CrMnAlC in P-3m1 / r2SCAN meta-GGA / energy above hull (E_hull) 16 meV per atom / E_coh 4.63 eV per atom / density of states at the Fermi energy 0.41 per eV per atom / bare Sommerfeld coefficient 3.84 mJ/(mol K²) / mass density 5.48 g cm⁻³
hexagonal Sc3Ni2In3 in P-62m, #189 / r2SCAN meta-GGA / energy above hull (E_hull) 20 meV per atom / E_coh 4.11 eV per atom / density of states at the Fermi energy 0.55 per eV per atom / bare Sommerfeld coefficient 10.32 mJ/(mol K²) / mass density 6.54 g cm⁻³
Sr2STe in R-3m / r2SCAN meta-GGA / softest optical mode frequency at q = 0 (negative if unstable) 97.31 1/cm / linear CTE α_avg (300 K) 14.42 10⁻⁶/K / linear thermal expansivity normal to the c-axis at 300 K 15.18 10⁻⁶/K / linear thermal expansivity along c at 300 K 12.90 10⁻⁶/K / Grüneisen γ(300 K) 1.474 / isobaric heat capacity at 300 K 98.36 J/(mol K)
monoclinic Ag3In2Ga5 in C2/c, #15 / r2SCAN meta-GGA / energy above hull (E_hull) 89 meV per atom / E_coh 2.70 eV per atom / density of states at the Fermi energy 0.33 per eV per atom / bare Sommerfeld coefficient 7.8 mJ/(mol K²) / mass density 7.64 g cm⁻³
tetragonal HfRhIrGa in I-4m2, #119 / r2SCAN meta-GGA / energy above hull (E_hull) 0.0 meV per atom / E_coh 6.38 eV per atom / density of states at the Fermi energy 0.21 per eV per atom / bare Sommerfeld coefficient 1.96 mJ/(mol K²) / mass density 14.61 g cm⁻³ / formation energy with SOC -0.935 eV per atom
Ga2Si2O7 in P21/c / r2SCAN meta-GGA / molar heat capacity at constant volume at 50 K 20 J/(mol K) / molar heat capacity at constant volume at 100 K 64 J/(mol K) / molar heat capacity at constant volume at 200 K 134 J/(mol K) / molar heat capacity at constant volume at 298 K 179 J/(mol K) / molar heat capacity at constant volume at 600 K 239 J/(mol K) / molar heat capacity at constant volume at 1000 K 260 J/(mol K)
AuAl with lead occupying 6 out of 12 aluminum sites / r2SCAN meta-GGA (remark: it fails the test of stability) / volumetric change from elements to compound 2.72 % / heat of formation -0.225 eV/atom / energy relative to the lowest-energy decomposition products 0.027 eV/atom
tetragonal YFeRuSi2 in I-4m2, #119 / r2SCAN meta-GGA / energy above hull (E_hull) 27 meV per atom / E_coh 5.63 eV per atom / density of states at the Fermi energy 0.49 per eV per atom / bare Sommerfeld coefficient 5.75 mJ/(mol K²) / mass density 6.28 g cm⁻³
monoclinic RaYbAgS3 in C2/m, #12 / r2SCAN meta-GGA / energy above hull (E_hull) 5 meV per atom / E_coh 4.22 eV per atom / density of states at the Fermi energy 0.80 per eV per atom / bare Sommerfeld coefficient 11.34 mJ/(mol K²) / mass density 6.61 g cm⁻³ / formation energy with SOC -1.697 eV per atom
tetragonal Ca2Ni3IrP4 in P-4m2, #115 / r2SCAN meta-GGA / energy above hull (E_hull) 73 meV per atom / E_coh 4.76 eV per atom / density of states at the Fermi energy 0.40 per eV per atom / bare Sommerfeld coefficient 9.5 mJ/(mol K²) / mass density 6.47 g cm⁻³ / formation energy with SOC -0.877 eV per atom
Fe2AlB2 in Cmmm / r2SCAN meta-GGA / molar heat capacity at constant volume at 100 K 27.0 J/(mol K) / molar heat capacity at constant volume at 200 K 67.5 J/(mol K) / molar heat capacity at constant volume at 298 K 89.5 J/(mol K) / molar heat capacity at constant volume at 600 K 113.0 J/(mol K) / molar heat capacity at constant volume at 1000 K 120.5 J/(mol K)
LaAg4ZnAl2 in R-3m / r2SCAN meta-GGA / energy above hull (E_hull) 113 meV per atom / E_coh 3.19 eV per atom / density of states at the Fermi energy 0.42 per eV per atom / bare Sommerfeld coefficient 8.00 mJ/(mol K²) / mass density 7.31 g cm⁻³
orthorhombic Ca2Pd2Ga in Immm, #71 / r2SCAN meta-GGA / energy above hull (E_hull) 18 meV per atom / E_coh 3.82 eV per atom / density of states at the Fermi energy 0.43 per eV per atom / bare Sommerfeld coefficient 5.05 mJ/(mol K²) / mass density 5.60 g cm⁻³
orthorhombic Nb3BP in Cmcm, #63 / r2SCAN meta-GGA / energy above hull (E_hull) 99 meV per atom / E_coh 6.58 eV per atom / density of states at the Fermi energy 0.46 per eV per atom / bare Sommerfeld coefficient 5.40 mJ/(mol K²) / mass density 7.30 g cm⁻³
monoclinic Ag4P2S7 in C2/c, #15 / r2SCAN meta-GGA / entropy of lattice vibrations at 50 K 88 J/(mol K) / entropy of lattice vibrations at 100 K 190 J/(mol K) / entropy of lattice vibrations at 200 K 344 J/(mol K) / entropy of lattice vibrations at 298 K 454 J/(mol K) / entropy of lattice vibrations at 600 K 666 J/(mol K) / entropy of lattice vibrations at 1000 K 828 J/(mol K)
cubic Pr4MgCo in F-43m, #216 / r2SCAN meta-GGA / energy above hull (E_hull) 17 meV per atom / density of states at the Fermi energy 0.78 per eV per atom / bare Sommerfeld coefficient 10.98 mJ/(mol K²) / mass density 6.11 g cm⁻³ / net non-4f magnetic moment 0.00 μB per formula unit